Simulation summary

monoclinic NaCuReCl₆ (P2₁)
functional: r2SCAN+rVV10
volume: 23 Å³/atom

rhombohedral BaGe(BO₃)₂ (R3̄)
functional: DFT-r2SCAN
highest polar longitudinal frequency: 1390 cm-1

BiZrO4 (P-1), (001) surface
functional: DFT-r2SCAN
surface energy: 0.9 J/m2

monoclinic Cs₂NiCo₃F₁₂ (C2/m)
functional: r2SCAN+U shifted to the HSE06 gap
refractive index at 589 nm (along b): 1.67
refractive index at 589 nm (at 17° from a): 1.69
refractive index at 589 nm (at 52° from c): 1.86

ZnSnSb₂ (100) with an InSb (100) overlayer, lattice match 3
functional: r2SCAN+rVV10 with HSE06 band edges
remark: not checked against measurements
valence offset (film less substrate): -0.14 eV
conduction offset (film less substrate): -0.42 eV

P63/mcm Hf5Ge3(10-10) on P213 FeSi(110)
functional: r2SCAN+rVV10 with HSE06 band edges
remark: this method failed a lab check: a barrier's change between two metals on one substrate
electron barrier: 0.78 eV
hole barrier: 0.67 eV

tetragonal MnNiIr₂ (P4/mmm)
functional: DFT-r2SCAN
field gradient's asymmetry (Mn): 0.00
field gradient Vzz (Ni): 1.36 ×10²¹ V/m²
field gradient's asymmetry (Ni): 0.00

trigonal In₆P₃AsSb₂ (P3m1)
functional: DFT-PBEsol
volume: 29 Å³/atom

rhombohedral PdPt₂Ag (R3̄m)
functional: DFT-r2SCAN
mean Bader basin volume (Pd): 14.3 Å³
mean Bader basin volume (Pt): 16.7 Å³
mean Bader basin volume (Ag): 14.6 Å³

PdAuAl2 (P4/mmm)
functional: DFT-r2SCAN
states at Fermi level with spin-orbit coupling: 0.21 per eV per atom

monoclinic K₂HgTeSe (P2₁/m)
functional: r2SCAN+rVV10
electron density of states mass: 0.60 m_e
effective density of conduction states at 300 K: 1.2e+19 per cm³
distance to the next conduction band: 0.71 eV
hole mass: 0.64 m_e
hole density of states mass: 1.2 m_e
effective density of valence states at 300 K: 3.3e+19 per cm³

rhombohedral CaIn₂S₄ (R3̄m)
functional: HSE06+D3
theoretical band gap: 1.6 eV
experimental value: CaIn2S4 (Fd-3m): band gap = 1.98 eV

Ia-3 Dy2O3(110) on R3m CsGeI3(11-20)
functional: r2SCAN+rVV10 with HSE06 band edges
remark: 4f levels left out
valence offset (film less substrate): -1.64 eV
conduction offset (film less substrate): 2.79 eV

Y2Te3 (P2/m)
functional: rev-vdW-DF2
formation energy: -1.4 eV/atom

monoclinic CuTaF₆ (C2/m)
functional: r2SCAN+rVV10
distance to the next valence band: 0.43 eV

monoclinic RbKCO₃ (C2/c)
functional: DFT-r2SCAN
remark: elastically unstable
density: 3.12 g/cm³

tetragonal Li₂AgAsS₄ (I4̄2m), under biaxial strain of +4.5% in the (100) plane, other dimensions fixed
functional: DFT-PBEsol
lowest optical phonon at the zone centre (negative if imaginary): 55.51 cm⁻¹
mean electronic relative permittivity: 6.156
long-wavelength refractive index (mean over directions): 2.481

rhombohedral In₂(CN₂)₃ (R3̄c), zinc on the indium site
functional: DD-RSH-CAM
remark: further charges may be stable
transition level above valence band (0/-1): 1.14 eV
transition level below conduction band (0/-1): 3.55 eV

orthorhombic La₂NiAu (Pmc2₁)
functional: DFT-r2SCAN
shear modulus: 13.9 GPa
Young's modulus: 39.1 GPa
Poisson ratio: 0.40
density: 8.74 g/cm³
hydrostatic bulk modulus: 67.0 GPa
universal anisotropy index: 0.29

trigonal Sr₂AuIn₆ (P3̄m1)
functional: DFT-r2SCAN
mean Bader charge (Sr): 1.34 e
mean Bader charge (Au): -1.07 e
mean Bader charge (In): -0.27 e

trigonal Ac₂SeSF₂ (P3̄m1)
functional: DFT-r2SCAN
mean Bader charge (Ac): 2.24 e
mean Bader charge (Se): -1.35 e
mean Bader charge (S): -1.40 e
mean Bader charge (F): -0.86 e

Rb2Na2Cd2Te3Se (Pm)
functional: DFT-PBEsol
formation energy: -0.8 eV/atom

monoclinic Ba₂Mn₂P₂N (C2/m)
functional: DFT-r2SCAN
quadrupole coupling size (N): 0.477 MHz
highest NQR line (N): 0.411 MHz

orthorhombic Pd₂Zn (Pnma)
functional: DFT-r2SCAN
field gradient Vzz (Zn): 1.86 ×10²¹ V/m²
field gradient's asymmetry (Zn): 0.16
quadrupole coupling size (Zn): 5.48 MHz
highest NQR line (Zn): 1.64 MHz

orthorhombic Hf₄N (041) surface (Cmce)
functional: r2SCAN+rVV10
surface energy: 2.4 J/m2

rhombohedral Ba₂Ni₂Rh (R3̄m)
functional: r2SCAN+rVV10
permittivity at 633 nm (ε1): -0.33
permittivity at 633 nm (ε2): 12

ErRhSi (Pnma)
functional: DFT-r2SCAN
interband ε2 (3 eV): 12
interband ε2 (5 eV): 7.7

YSnF7 (P21/c), Sn on Y's site
functional: r2SCAN with HSE06 band edges
unpaired electrons (charge +1): 0.00
unpaired electrons (charge 0): 1
unpaired electrons (charge -1): 0.00

cubic Li₂CuAs (F4̄3m)
functional: DFT-HSE06
theoretical band gap: 1.4 eV

tetragonal Pd₂CuAu (P4/mmm)
functional: DFT-r2SCAN
shear modulus: 42.1 GPa
Young's modulus: 117 GPa
Poisson ratio: 0.39
density: 13.4 g/cm³
hydrostatic bulk modulus: 172 GPa
universal anisotropy index: 3.4

tetragonal LaScO₃ (I4/mcm)
functional: DFT-r2SCAN
remark: has imaginary modes; without LO-TO splitting
highest zone-center phonon: 742 cm-1

hexagonal Ti₃Mn₂Ga₃ (P6̄2m)
functional: DFT-r2SCAN
field gradient Vzz (Ti): 4.29 ×10²¹ V/m²
field gradient's asymmetry (Ti): 0.05
quadrupole coupling size (Ti): 25.6 MHz
highest NQR line (Ti): 5.50 MHz
field gradient Vzz (Mn): 1.33 ×10²¹ V/m²
field gradient's asymmetry (Mn): 0.00